First-principles data

Calculations on CeRuPO (P4/nmm) with CHGNet 0.3.0 (machine-learned potential) yield a cell volume (Z = 2) of 128.2 Å³.
Calculations on HgZn4Se2Te3 (R3m) with DFT-HSE06 yield a cell volume (hexagonal axes) of 836.1 Å³, a number of formula units Z of 3 and a volume per atom of 27.87 Å³.
Calculations on hcp Sr (P63/mmc) with DFT-PBEsol yield a cell volume of 104.6 Å³ and a number of atoms in the cell of 2.
Calculations on Zr2Cu2Si2AsP (P4mm) with DFT-HSE06 yield a cell volume of 125.1 Å³ and a number of atoms in the cell of 8.